When HfCo<sub>2</sub>Au (space group No. 123) is calculated with DFT-r2SCAN, the mean Bader basin volume (Hf) is 12.2 Å³, the mean Bader basin volume (Co) is 12.6 Å³ and the mean Bader basin volume (Au) is 19.2 Å³.
When Rb<sub>2</sub>MnF<sub>5</sub>Br (space group No. 107) is calculated with DFT-PBEsol, the lowest optical phonon at the zone centre (negative if imaginary) is -25.95 cm⁻¹.
When the KBa<sub>3</sub>Ir<sub>2</sub>NbO<sub>12</sub>(10-17) surface (space group No. 160) is calculated with DFT-r2SCAN (remark: may be polar), the surface energy is 0.93 J/m2.
We ran DFT (LDA) on an As dopant on a S site (As<sub>S</sub>) in Zr<sub>5</sub>S<sub>2</sub>Se<sub>8</sub> (space group No. 2) (1 out of 4) (remark: doubtful: it includes the strain energy of another functional's geometry) and found that its substitution energy is 2.45 eV.
When CuMnO<sub>2</sub>F<sub>2</sub> (space group No. 65) is calculated with r2SCAN+U+rVV10, the volume is 11.1 Å³/atom.
We ran DFT-r2SCAN on Sr<sub>3</sub>CaMg<sub>2</sub> (space group No. 123) and found that its unscreened plasma energy of free electrons is 3.66 eV, its least unscreened plasma energy over polarisations is 3.34 eV, its lowest plasmon is 8.16 eV, its plasmonic quality −ε1/ε2 at 633 nm is 0.89, its sunlight absorbed by an opaque piece is 32 % and its daylight through a 10 nm film is 51 %.
We ran DFT-r2SCAN on UZr3C4 (space group I4132) (remark: the magnetic order is undecided) and found that its net magnetic moment is 0.03 μB/atom.
We ran DFT-HSE06 on a C dopant on a Sb site (C<sub>Sb</sub>) in GaAl<sub>4</sub>Sb<sub>5</sub> (space group No. 44) (crystallographic site 4d, (x, y, z) = (0, 0.3, 0.75)) and found that its transition level above valence band (0/-1) is 0.03 eV and its transition level below conduction band (0/-1) is 1.57 eV.